Simulation summary

With r²SCAN, we obtain for Mg3Au2Ga3 in Cmcm a total magnetic moment of 0.00 μB per formula unit.
With HSE, we obtain for Ca1 La1 O6 Sr1 Ta1 in P2₁, #4 a total magnetic moment of 0.00 μB per formula unit.
With r2SCAN+rVV10, we obtain for CsGaI4 in I41/a a total magnetic moment of 0.00 μB per formula unit.
Calculations on Th4Sn3 in I-43d with GGA-PBE yield a total magnetic moment of 0.00 μB per formula unit.
With r2SCAN+D4, we obtain for Pt1 Se6 Ta2 in P3̄1m, #162 (remark: the magnetic order is undecided) a total magnetic moment of 0.00 μB per formula unit.
Calculations on behoite (Be(OH)₂) with r2SCAN+D3 yield a total magnetic moment of 0.00 μB per formula unit.
With r2SCAN+rVV10, we obtain for Ba2 Cu3 K1 P3 in P6̄m2, #187 a total magnetic moment of 0.00 μB per formula unit.
With HSE06+D3, we obtain for Cr1 F2 in P2₁/c, #14 a total magnetic moment of 0.00 μB per formula unit.
Calculations on Ba1 F6 Li2 Sr1 in Fm3̄m, #225 with r²SCAN yield a total magnetic moment of 0.00 μB per formula unit.
With r²SCAN, we obtain for La2GaN2 in P4/nmm a total magnetic moment of 0.00 μB per formula unit.
Calculations on Sr3Bi2Cu2O8 in Ccc2 with GGA-PBEsol yield a total magnetic moment of 0.00 μB per formula unit.
With r2SCAN+U, we obtain for B1 Ce1 Cr1 O5 in C2/c, #15 a total magnetic moment of 3.00 μB per formula unit.